When SrCdGe2O6 (R3, No. 146) is calculated with HSE, the calculated electronic band gap is 3.81 eV.
When YMgAl (Imma, No. 74) is calculated with GGA-PBE, the magnetization M is 0.00 Bohr magnetons per atom.